Computed values

We ran RPA@r2SCAN on KRbPo (I4̄m2, tetragonal) and found that its formation energy referenced to the Fm3̄m phases of K₂Po and Rb₂Po is 0.387 meV/atom.